Formula & Space group & Theory & Result \\
\hline
ScTlSe$_2$ & R$\bar{3}$m & r²SCAN+rVV10 & unit-cell volume (hexagonal axes) 308.4 Å³; number of atoms in the cell 12 \\
Mn$_4$V$_3$Ge & Pmmm & r2SCAN & unit cell volume (8 atoms) 109.9 Å³; volume per atom 13.74 Å³ \\
orthorhombic palladium disulfide & - & HSE06 & cell volume V (Z = 4) 265.1 Å³; volume per atom 22.09 Å³ \\
YbTm$_2$CO$_2$ & P$\bar{3}$m1 & r2SCAN & cell volume V (6 atoms) 84.84 Å³ \\
C18H18N4O4 & P-1 & r²SCAN+rVV10 & volume of the conventional unit cell 394.7 Å³; number of atoms in the cell 44; volume per atom 8.970 Å³ \\
WPt4Ni3 & I4/mmm & PBEsol & unit cell volume 214.3 Å³; number of formula units Z 2 \\
Lu3IrSiTe2 & R3m & r2SCAN & volume of the conventional unit cell (hexagonal axes) 511.4 Å³; number of formula units Z 3; volume per atom 24.35 Å³ \\
RuVLiSi & P4/nmm & r2SCAN & cell volume 107.2 Å³; number of formula units Z 2 \\